Compound & Symmetry & Functional & Frequency of the softest zone-centre optic mode with a machine-learning interatomic potential (negative when imaginary) [1/cm] & Maximum phonon frequency at Γ from a machine-learned interatomic potential (no NAC) [1/cm] & MLIP-predicted frequency of the softest cell-doubling mode (negative for an unstable mode) [1/cm] & Frequency of the most unstable phonon mode with a machine-learned interatomic potential (negative, or 0 if all modes are stable) [1/cm] & Maximum phonon frequency (machine-learning potential) [1/cm] \\
\hline
Bi$_{3}$AlO$_{6}$ & No. 36 & a learned potential, harmonic, on a structure that the potential relaxed and DFT didn't & -111 & 766 & -47 & -111 & 825 \\
Ca7PtTa16O48 & I4/mmm & a learned potential, harmonic, on a structure that the potential relaxed and DFT didn't & -92 & 965 & -84 & -92 & 965 \\
Ca$_{2}$Hg$_{11}$Pb$_{5}$ & No. 187 & a learned potential, harmonic, on a structure that the potential relaxed and DFT didn't & -23 & 163 & -23 & -23 & 167 \\